Within DFT (r2SCAN), Na4UO2(CO3)3 (space group Cc) is found to have an electronic permittivity of 2.65, an ionic permittivity of 4.24, a refractive index of 1.63, a birefringence of 0.156, a reflectance below the gap of 0.057 and an electronic polarisability of 20.2 Å³ per formula unit. In the lab, Na4UO2(CO3)3 (phase not stated) shows a refractive index of 1.645 (at 589 nm, middle principal value).
delafossite silver indium oxide (space group R-3m) was studied in DFT (r2SCAN), where its electronic permittivity equals 5.08, its lowest optical vibration at Γ equals 81 cm⁻¹, its highest vibration at Γ, with the longitudinal shift equals 641 cm⁻¹ and its mean frequency of the polar vibrations equals 389 cm⁻¹.
Within hybrid DFT (HSE06), monoclinic MnP2S6 (space group C2) is found to have an electronic permittivity of 8.61, a refractive index of 2.93, a birefringence of 0.919, a reflectance below the gap of 0.242 and an electronic polarisability of 32.2 Å³ per formula unit.
Within DFT (r2SCAN), monoclinic thorium silicate (space group P21/c) is found to have an electronic permittivity of 3.79, a lowest optical vibration at Γ of 79 cm⁻¹ and a highest vibration at Γ, with the longitudinal shift of 1057 cm⁻¹.
YAlSe3 (space group Pm) was studied in hybrid DFT (HSE06), where its electronic permittivity equals 5.36, its refractive index equals 2.32, its birefringence equals 0.238, its reflectance below the gap equals 0.157 and its electronic polarisability equals 19.6 Å³ per formula unit.
Within DFT (r2SCAN), cubic BaSrInSbO6 (space group F-43m) (remark: has imaginary modes) is found to have an electronic permittivity of 4.04, a refractive index of 2.01, a birefringence of 0.000, a reflectance below the gap of 0.113, an electronic polarisability of 16.7 Å³ per formula unit and a highest polar longitudinal frequency of 753 cm-1.
tetragonal MgCd4O5 (space group I4/mmm) was studied in hybrid DFT (HSE06), where its electronic permittivity equals 4.74, its refractive index equals 2.18, its birefringence equals 0.031, its reflectance below the gap equals 0.137 and its electronic polarisability equals 16.5 Å³ per formula unit.
eulytite (bismuth orthosilicate) was studied in RPBE, where its electronic permittivity equals 4.04.
Ba2VO(PO4)2 (space group C2/c) was studied in hybrid DFT (HSE06), where its electronic permittivity equals 2.81, its refractive index equals 1.68, its birefringence equals 0.037, its reflectance below the gap equals 0.064 and its electronic polarisability equals 19.2 Å³ per formula unit.
orthorhombic Rb2Hg3Se4 (space group Ibam) was studied in hybrid DFT (HSE06), where its electronic permittivity equals 5.44, its refractive index equals 2.33, its birefringence equals 0.215, its reflectance below the gap equals 0.160 and its electronic polarisability equals 38.8 Å³ per formula unit.
Within hybrid DFT (HSE06), monoclinic Li4Ca2MgSi2N6 (space group C2/m) is found to have an electronic permittivity of 4.29, a refractive index of 2.07, a birefringence of 0.063, a reflectance below the gap of 0.122 and an electronic polarisability of 20.0 Å³ per formula unit.
Within r2SCAN and HSE06, Cs2Cu3ZrF12 (space group R-3m) is found to have an electronic permittivity of 2.20, an ionic permittivity of 9.08, a refractive index of 1.48, a birefringence of 0.046, a reflectance below the gap of 0.038 and an electronic polarisability of 20.6 Å³ per formula unit.
Within hybrid DFT (HSE06), triclinic MgNi4CoO8 (space group P-1) is found to have an electronic permittivity of 5.55, a refractive index of 2.36, a birefringence of 0.669, a reflectance below the gap of 0.163 and an electronic polarisability of 20.1 Å³ per formula unit.
Within hybrid DFT (HSE06), Ag6TaVS8 (space group P-4m2) is found to have an electronic permittivity of 4.55, a refractive index of 2.13, a birefringence of 0.001, a reflectance below the gap of 0.131 and an electronic polarisability of 55.0 Å³ per formula unit.
Within r2SCAN+U and HSE06, Zr2MoO6 (space group P-1) is found to have an electronic permittivity of 5.64, an ionic permittivity of 16.7, a refractive index of 2.38, a birefringence of 0.355, a reflectance below the gap of 0.166 and an electronic polarisability of 14.8 Å³ per formula unit.
Within DFT (r2SCAN), tetragonal ZnAlBS4 (space group I-4) is found to have an electronic permittivity of 5.15, an ionic permittivity of 2.57, a refractive index of 2.27, a birefringence of 0.006, a reflectance below the gap of 0.151 and an electronic polarisability of 18.2 Å³ per formula unit.